Computed values

Y3NbO7 (C2221), at 300 K by r2SCAN -> 50% thermal conductivity accumulation frequency at 100 nm grain size 79 cm⁻¹, 90% thermal conductivity accumulation frequency at 100 nm grain size 306 cm⁻¹
La4FeGa3O12 (P-1), at 300 K by r²SCAN+U -> 50% thermal conductivity accumulation frequency at 100 nm grain size 71 cm⁻¹, 90% thermal conductivity accumulation frequency at 100 nm grain size 338 cm⁻¹
Ba₃FeRu₂O₉ (P6₃/mmc, hexagonal), calculated at 300 K by r²SCAN+U -> 50% thermal conductivity accumulation frequency at 100 nm grain size 66 cm⁻¹, 90% thermal conductivity accumulation frequency at 100 nm grain size 214 cm⁻¹
NdTm3S6 (P21/m), at 300 K by r2SCAN -> 50% thermal conductivity accumulation frequency at 100 nm grain size 58 cm⁻¹, 90% thermal conductivity accumulation frequency at 100 nm grain size 114 cm⁻¹
Ge3Si2O(PO4)6 (P-31c), at 300 K by r2SCAN -> 50% thermal conductivity accumulation frequency at 100 nm grain size 70 cm⁻¹, 90% thermal conductivity accumulation frequency at 100 nm grain size 268 cm⁻¹
LiCaMgSiN₃ (C2/m, monoclinic), calculated at 300 K by r2SCAN -> 50% thermal conductivity accumulation frequency at 100 nm grain size 129 cm⁻¹, 90% thermal conductivity accumulation frequency at 100 nm grain size 376 cm⁻¹
CsMnAs (P4/nmm, tetragonal), calculated at 300 K by r²SCAN+rVV10 -> 50% thermal conductivity accumulation frequency at 100 nm grain size 53 cm⁻¹, 90% thermal conductivity accumulation frequency at 100 nm grain size 125 cm⁻¹
KCu₂VS₄ (Ama2, orthorhombic), calculated at 300 K by r2SCAN -> 50% thermal conductivity accumulation frequency at 100 nm grain size 42 cm⁻¹, 90% thermal conductivity accumulation frequency at 100 nm grain size 143 cm⁻¹
MgZn₂O₃ (Imm2, orthorhombic), calculated at 600 K by r2SCAN -> 50% thermal conductivity accumulation frequency at 100 nm grain size 95 cm⁻¹, 90% thermal conductivity accumulation frequency at 100 nm grain size 218 cm⁻¹
Sr₃Te₂S (P3̄m1, trigonal), calculated at 600 K by r²SCAN+rVV10 -> 50% thermal conductivity accumulation frequency at 100 nm grain size 58 cm⁻¹, 90% thermal conductivity accumulation frequency at 100 nm grain size 109 cm⁻¹
Sm₃NiGaS₇ (P6₃, hexagonal), calculated at 300 K by r2SCAN -> 50% thermal conductivity accumulation frequency at 100 nm grain size 43 cm⁻¹, 90% thermal conductivity accumulation frequency at 100 nm grain size 107 cm⁻¹
Zn₂Fe₃RhO₈ (R3̄m, rhombohedral), calculated at 600 K by r²SCAN+U -> 50% thermal conductivity accumulation frequency at 100 nm grain size 86 cm⁻¹, 90% thermal conductivity accumulation frequency at 100 nm grain size 235 cm⁻¹
LiTiO(PO4) (Pnma), at 300 K by r2SCAN -> 50% thermal conductivity accumulation frequency at 100 nm grain size 97 cm⁻¹, 90% thermal conductivity accumulation frequency at 100 nm grain size 482 cm⁻¹
KBe₂(BO₃)F₂ (R32, rhombohedral), calculated at 300 K by r2SCAN -> 50% thermal conductivity accumulation frequency at 100 nm grain size 335 cm⁻¹, 90% thermal conductivity accumulation frequency at 100 nm grain size 592 cm⁻¹
YVF₅ (C2/c, monoclinic), calculated at 300 K by r²SCAN+U -> 50% thermal conductivity accumulation frequency at 100 nm grain size 73 cm⁻¹, 90% thermal conductivity accumulation frequency at 100 nm grain size 234 cm⁻¹
SmAsO4 (I41/amd), at 300 K by r2SCAN -> 50% thermal conductivity accumulation frequency at 100 nm grain size 82 cm⁻¹, 90% thermal conductivity accumulation frequency at 100 nm grain size 220 cm⁻¹
iodide sodalite (Na₄Al₃Si₃O₁₂I), calculated at 600 K by r2SCAN -> 50% thermal conductivity accumulation frequency at 100 nm grain size 78 cm⁻¹, 90% thermal conductivity accumulation frequency at 100 nm grain size 502 cm⁻¹
SrMgSi (Pnma, orthorhombic), calculated at 600 K by r2SCAN -> 50% thermal conductivity accumulation frequency at 100 nm grain size 60 cm⁻¹, 90% thermal conductivity accumulation frequency at 100 nm grain size 189 cm⁻¹
Ce₃AgSiS₇ (P6₃, hexagonal), calculated at 600 K by r2SCAN -> 50% thermal conductivity accumulation frequency at 100 nm grain size 44 cm⁻¹, 90% thermal conductivity accumulation frequency at 100 nm grain size 96 cm⁻¹
Sr₂MgPtO₆ (R3̄, rhombohedral), calculated at 300 K by r2SCAN -> 50% thermal conductivity accumulation frequency at 100 nm grain size 86 cm⁻¹, 90% thermal conductivity accumulation frequency at 100 nm grain size 370 cm⁻¹
BaMg₂Bi₂ (P3̄m1, trigonal), calculated at 600 K by r²SCAN+rVV10 -> 50% thermal conductivity accumulation frequency at 100 nm grain size 51 cm⁻¹, 90% thermal conductivity accumulation frequency at 100 nm grain size 75 cm⁻¹
MgCdTeSe (R3m), at 300 K by r²SCAN+rVV10 -> 50% thermal conductivity accumulation frequency at 100 nm grain size 53 cm⁻¹, 90% thermal conductivity accumulation frequency at 100 nm grain size 99 cm⁻¹
NiRhAsO₆ (P3̄1c, trigonal), calculated at 300 K by r²SCAN+U -> 50% thermal conductivity accumulation frequency at 100 nm grain size 114 cm⁻¹, 90% thermal conductivity accumulation frequency at 100 nm grain size 231 cm⁻¹
CaMgGe2O6 (C2/c), at 600 K by r2SCAN -> 50% thermal conductivity accumulation frequency at 100 nm grain size 96 cm⁻¹, 90% thermal conductivity accumulation frequency at 100 nm grain size 372 cm⁻¹